Simulation summary

We ran DFT (r2SCAN) on half-Heusler TiPdSn and found that its density is 7.72 g cm⁻³, its energy relative to the most stable decomposition products is -104 meV per atom and its energy of cohesion is 4.65 eV per atom.

We ran DFT (r2SCAN) on CuGa2Ge2P5 in C2 and found that its CBM effective mass is 0.35 m0.

We ran PBE+D3(BJ) on vanadium replacing Ti in trigonal TiSnSe4 in P3m1 (1 in 4) and found that its total spin magnetic moment of the cell is 1.062 μB and its max. atomic spin moment ms is 1.283 μB.

We ran DFT (PBE) on tetragonal GaCu2 in I4/mmm and found that its density of states within about 0.2 eV of the Fermi energy is 0.268 states/eV per atom and its mean Fermi velocity ⟨vF⟩ is 10.53 10⁵ m/s.

We ran DFT (PBEsol) on cubic cesium silver bismuth bromide in Fm-3m (at 6 GPa) and found that its lowest ω_opt(Γ) (< 0 if imaginary) is -35.11 1/cm.

We ran DFT (PBE) on HfSbNS in P-1 and found that its net magnetization is 0.00 μ_B/atom.

When ε-dititanium nitride in P42/mnm (+1.6% uniaxial strain along [110]) is calculated with DFT (PBEsol), the density of states within about 0.2 eV of the Fermi energy is 0.481 states/eV per atom, the polarization-averaged intraband plasma energy is 3.805 eV, the bulk resistivity × MFP, directional mean is 12.99 10⁻¹⁶ Ω m², the strain energy is 3.541 meV per atom and the σ (uniaxial, tension positive) is 5.837 GPa.

We ran DFT (PBE) on tetragonal Ba2ScO3F in P4/nmm and found that its V/N is 17.1 Å³/atom.

When cubic PuPt4Ge12 in Im-3 is calculated with DFT (PBEsol), the net magnetization is 0.00 μ_B/atom.

When orthorhombic sodium cuprate(III) in Cmcm (temperature: 300) is calculated with Boltzmann equation in PET-OMAD, on a structure that the potential relaxed and DFT didn't, the wave-like tunneling fraction of κL at 300 K from the Boltzmann transport equation with a machine learning potential is 7 %, the four-phonon scattering fraction for heat-carrying phonons at 300 K (BTE, MLIP) is 19 % and the MFP below which phonons contribute 50% of κ_lat at 300 K (ML potential, BTE) is 6.7 nm.

When rhombohedral Sc2TiB4H2 in R-3m is calculated with DFT (r2SCAN), the V/N is 9.1 Å³/atom.

When cubic HfPtSi in F-43m (+1.2% biaxial strain in the (001) plane) is calculated with DFT (PBEsol), the K0 is 166 GPa.

When trigonal Sc3AsO6 in P-3 is calculated with r²SCAN+D4, the V/N is 13.0 Å³/atom.

We ran hybrid DFT (HSE06) on SrBi2O3(TeO3) in Cmc21 and found that its theoretical band-gap energy is 3.68 eV.

When rock salt cadmium oxide (at 4 GPa) is calculated with DFT (PBE), the density of states within about 0.2 eV of the Fermi energy is 0.035 states/eV per atom.

We ran r²SCAN, from the Fermi surface on Ta6NbAl in Pmn21 and found that its average Drude plasma frequency is 2.60 eV.

We ran DFT (r2SCAN) on tetragonal lead(IV) sulfide in I4/mcm and found that its density is 6.30 g cm⁻³, its energy relative to the most stable decomposition products is 45 meV per atom and its energy of cohesion is 3.31 eV per atom.

When hexagonal dysprosium orthogallate in P63cm is calculated with DFT (r2SCAN), the hydrostatic piezoelectric charge coefficient is 0.0 pC/N, the lowest eigenvalue of the piezoelectric strain tensor d_3jk (field along polar axis 3) is -0.3 pC/N, the largest shear component of the piezoelectric tensor dij is 0.8 pC/N and the maximum thickness-shear electromechanical coupling coefficient k² is 0.1 %.

We ran PBEsol+DMFT at 600 K with a fixed double counting, paramagnetic on cubic Mn5Co3Sb4 in P-43m (double counting: fixed, kelvin: 600) and found that its energy gap from paramagnetic DMFT is 0.0 eV, its largest dynamically screened local magnetic moment along a single axis in the paramagnetic phase (DMFT) is 3.6 μB and its largest single-axis instantaneous local moment from dynamical mean-field theory is 3.78 μB.

We ran DFT (PBE) on a (010)-oriented orthorhombic In3PAsSb surface in Imm2 (8.9 Å film) and found that its surface ionization potential is 4.70 eV.

When tetragonal Al2CTe in I-42d is calculated with DFT (r2SCAN), the formation energy per atom is -0.26 eV per atom.

We ran DFT (r2SCAN) on trigonal Nb4Sn2CH in P-3m1 and found that its V/N is 15.6 Å³/atom.

When rock salt lanthanum phosphide (at 4 GPa) is calculated with DFT (PBEsol), the ν (Hill average) is 0.276, the polycrystalline longitudinal sound velocity is 5.351 km/s, the vt (polycrystal) is 2.978 km/s and the Debye temperature ΘD from the average sound velocity is 335.6 K.

When hexagonal SrAlSi in P-6m2 is calculated with optB88-vdW, the V/N is 25.1 Å³/atom.